Computed values

Compound & Space group & Theory & Result \\
\hline
Ge2Sc2Te5 & P-3m1 & rVV10 & volume of the unit cell (Z = 1) 267.8 Å³ \\
KBF4 & I-42m, #121 & GGA-PBE & volume of the unit cell 199.6 Å³; number of atoms in the cell 12 \\
Ca2Pt2Bi & C2/c, #15 & r²SCAN & unit cell volume 463.2 Å³; number of atoms in the cell 20; volume per atom 23.16 Å³ \\
B1 LaP & - & optB88-vdW & unit cell volume (8 atoms) 223.1 Å³; volume per atom 27.89 Å³ \\